{"formula": "ReSTe", "sg": "#156", "xc": "PBE+D3(BJ)", "volume of the unit cell [Å³]": 241.3, "number of formula units Z": 4}
{"formula": "Ti₂Co₄IrPt", "sg": "#123", "xc": "DFT-PBEsol", "unit-cell volume [Å³]": 97.68, "number of formula units Z": 1}
{"formula": "beta-CuCNS", "sg": "R3m", "xc": "PET-OMat-S (machine-learned potential)", "cell volume (hexagonal axes, Z = 3) [Å³]": 210.3, "volume per atom [Å³]": 17.52}
{"formula": "Pb₃CdSe₄", "sg": "#12", "xc": "hybrid DFT (HSE06)", "unit cell volume [Å³]": 444.0, "number of formula units Z": 2}
{"formula": "Hf₂₆Nb₂Mo₄C₁₉N₁₃", "sg": "#47", "xc": "DFT (r2SCAN)", "conventional cell volume [Å³]": 757.8, "number of formula units Z": 1}
{"formula": "Sc₂CoIrO₆", "sg": "#12", "xc": "SevenNet-l3i5 (machine-learned potential)", "remark": "doubtful: it relaxed to a cell whose proportions differ from the given one's by over 8%", "cell volume (Z = 2) [Å³]": 230.9}
{"formula": "BaCaCu4O4", "sg": "I-4m2", "xc": "MACE-MPA-0+D3(BJ) (machine-learned potential)", "unit cell volume [Å³]": 297.1, "number of formula units Z": 2}
{"formula": "WIr₂Al₈", "sg": "#71", "xc": "DFT (r2SCAN)", "unit cell volume (Z = 2) [Å³]": 331.3, "volume per atom [Å³]": 15.06}
{"formula": "PtNi", "sg": "Pmmn", "xc": "DFT-PBEsol", "unit cell volume (4 atoms) [Å³]": 51.72, "volume per atom [Å³]": 12.93}
{"formula": "Ba2SrWO6", "sg": "C2/m", "xc": "DFT (LDA)", "unit cell volume [Å³]": 304.4, "number of formula units Z": 2}
{"formula": "MgHg₄S₄Te", "sg": "#119", "xc": "DFT (r2SCAN)", "cell volume [Å³]": 541.3, "number of atoms in the cell": 20}
{"formula": "Zr4ZnInN2", "sg": "P-6m2", "xc": "hybrid DFT (HSE06)", "unit cell volume (Z = 1) [Å³]": 134.4}
{"formula": "ZnTeO₄", "sg": "#62", "xc": "MACE-MPA-0 (machine-learned potential)", "volume of the unit cell [Å³]": 344.0, "number of atoms in the cell": 24}
{"formula": "BaPtP", "sg": "#187", "xc": "DFT-PBEsol", "unit cell volume (3 atoms) [Å³]": 70.42}
{"formula": "Sr₃NpO₆", "sg": "#148", "xc": "DFT (r2SCAN)", "unit cell volume (hexagonal axes) [Å³]": 1040, "number of atoms in the cell": 60}
{"formula": "Pb₃SrNb₂O₉", "sg": "#164", "xc": "DFT-PBEsol", "unit cell volume [Å³]": 234.0, "number of atoms in the cell": 15}